At the DD-r²SCANH level, Ca2Mg(CO3)3 [P212121] shows an Eg^dir − Eg (DD-r2SCANH) of 0.01 eV. According to DD-r²SCANH with spin-orbit coupling, Cs2YReN4 [Pmn21] has an Eg^dir − Eg (DD-r2SCANH) of 0.02 eV.